Simulation summary

formula  space group  system  theory  total magnetic moment per atom [μ_B/atom]  measured
MgAg5Al2  I4/mmm  -  r²SCAN  0.00  -
cubic perovskite TlNiF$_{3}$  -  +2% biaxial strain in (110), no Poisson relaxation  r2SCAN+rVV10  0.00  unstrained TlNiF3 (6H, P63/mmc): saturation moment per atom 0.084 μB (77 K)
LiGeSbO$_{5}$  #9  -  r2SCAN+rVV10  0.00  -
CaFe$_{2}$Si$_{2}$N  #139  -  MS2  0.50  -